DFT results

Formula & Space group & Case & Functional & Result \\
\hline
monoclinic ThTe2I2(0 0 1) & C2/m, No. 12 & - & band alignment in G0W0 (on r²SCAN's bands) & surface G₀W₀ ionisation potential (IP) 6.32 eV; EA (G0W0, most stable surface) 4.54 eV \\
PbTeO3 & I4mm & (100) surface, atoms: as cut & band alignment in G0W0 (on r²SCAN's bands) & surface G₀W₀ ionisation potential (IP) 6.43 eV; surface G0W0 electron affinity 3.45 eV \\
monoclinic Zn2P2S6 (zinc phosphorus trisulfide) & C2/m, No. 12 & (0 0 1) surface & band alignment in G0W0 (on r²SCAN's bands) & surface G₀W₀ ionisation potential (IP) 7.20 eV; EA (G0W0, most stable surface) 3.80 eV \\
Ba2ZnTeO6 & Fm-3m & (110) surface & band alignment in G0W0 (on r²SCAN's bands) & surface G₀W₀ ionisation potential (IP) 7.87 eV; EA (G0W0, most stable surface) 4.67 eV \\